Calculated properties

SnO2, Ca migration by the interstitial mechanism, rutile, charge +2 by r2SCAN (remark: this method missed its lab check) -> migration barrier (along [0 0 1]) 0.21 eV
Nb5Mo4 (space group P-3m1), (0001) surface, 8.3 Å film by HSE06 -> density of states within about 0.2 eV of the Fermi level 0.657 states/eV per atom
zinc orthotitanate (Zn2TiO4) (space group Fd-3m), mobile electrons by r2SCAN with spin–orbit coupling -> Seebeck coefficient at 900 K (doping 1e+18 per cm³) -895 μV/K, Seebeck coefficient at 900 K (doping 1e+19 per cm³) -697 μV/K, Seebeck coefficient at 900 K (doping 1e+20 per cm³) -498 μV/K, Seebeck coefficient at 900 K (doping 1e+21 per cm³) -299 μV/K
AgMgF3 (space group Pnma) by r2SCAN -> hole mass (along c) 6.5 m_e, hole mass (along b) 13 m_e, hole mass (along a) 17 m_e
Ga16Ni7Ti6 (space group Fm-3m) by r2SCAN -> nearest neighbours (Ni–Ga) 2.42 Å, nearest neighbours (Ti–Ga) 2.59 Å
CdSeO4·H2O (space group P2_1/c), at 300 K by r2SCAN -> cubic forces at classical thermal displacements percent of harmonic 18
Pd3LaB (space group P4mm) by r2SCAN -> quadrupole coupling size (B) 0.599 MHz, highest NQR line (B) 0.300 MHz
Sn2ScLiO6 (space group R3), +1.2% uniaxial strain along [0001] by rigid-ion Morse (force field) -> volume 11.6 Å³/atom